DFT results

- Cs2Sn3Sb2S10 (P2_1/c): r2SCAN+rVV10 mean Bader basin volume (Cs) 37.3 Å³, mean Bader basin volume (Sn) 16.2 Å³, mean Bader basin volume (Sb) 25.3 Å³, mean Bader basin volume (S) 31.3 Å³
- Co2RhSe6 (C2/m): DFT-r2SCAN mean Bader basin volume (Co) 10.5 Å³, mean Bader basin volume (Rh) 15.3 Å³, mean Bader basin volume (Se) 20.9 Å³
- CoCl2·2H2O (C2/m): r2SCAN+U+rVV10 mean Bader basin volume (Co) 9.9 Å³, mean Bader basin volume (O) 16.6 Å³, mean Bader basin volume (H) 2.0 Å³, mean Bader basin volume (Cl) 27.6 Å³
- KScPuBr6 (P-31c): r2SCAN+U mean Bader basin volume (K) 23.1 Å³, mean Bader basin volume (Sc) 10.9 Å³, mean Bader basin volume (Pu) 24.4 Å³, mean Bader basin volume (Br) 42.9 Å³
- Cs3Zr7BCl20 (R-3c): r2SCAN+rVV10 mean Bader basin volume (Cs) 35.6 Å³, mean Bader basin volume (Zr) 13.3 Å³, mean Bader basin volume (B) 16.3 Å³, mean Bader basin volume (Cl) 29.3 Å³
- SnSi2As4 (P-42m): DFT-r2SCAN mean Bader basin volume (Sn) 24.4 Å³, mean Bader basin volume (Si) 16.0 Å³, mean Bader basin volume (As) 27.7 Å³
- Ag2CrO5 (C2/c): DFT-r2SCAN mean Bader basin volume (Ag) 16.6 Å³, mean Bader basin volume (Cr) 7.2 Å³, mean Bader basin volume (O) 14.4 Å³
- Zn12In (I4/mmm): DFT-r2SCAN mean Bader basin volume (Zn) 15.1 Å³, mean Bader basin volume (In) 22.5 Å³
- HfTiFe (Imma): DFT-r2SCAN mean Bader basin volume (Hf) 17.2 Å³, mean Bader basin volume (Ti) 12.9 Å³, mean Bader basin volume (Fe) 19.1 Å³
- AgPdAs2O7 (C2): DFT-r2SCAN mean Bader basin volume (Ag) 17.1 Å³, mean Bader basin volume (Pd) 13.1 Å³, mean Bader basin volume (As) 8.0 Å³, mean Bader basin volume (O) 13.7 Å³
- K2NaOI (P4/mmm): r2SCAN+rVV10 mean Bader basin volume (K) 20.9 Å³, mean Bader basin volume (Na) 11.3 Å³, mean Bader basin volume (O) 23.6 Å³, mean Bader basin volume (I) 54.5 Å³
- Na2MnUN4 (P2/m): DFT-r2SCAN mean Bader basin volume (Na) 8.3 Å³, mean Bader basin volume (Mn) 8.5 Å³, mean Bader basin volume (U) 14.8 Å³, mean Bader basin volume (N) 14.9 Å³